DFT results

With PBEsol, we obtain for Mn2FeIn (F-43m, cubic) (remark: not the ground state) a net magnetic moment of 1.75 μB per atom.